First-principles data

r2SCAN+rVV10 predicts that the cesium rubidium thallium chloride CsRb₂TlCl₄ [P2/m, no. 10] has a theoretical minimum direct energy gap of 4.52 eV and a theoretical band gap with SOC of 4.20 eV.

r2SCAN meta-GGA gives intermetallic LaTa₂Al₄ [I4/mmm, no. 139] a G of 72.9 GPa, a Young's modulus E of 181 GPa, a ν of 0.24, a density of 7.49 g/cm^3, a bulk modulus of elasticity of 117 GPa and a Ranganathan–Ostoja-Starzewski anisotropy index of 0.23.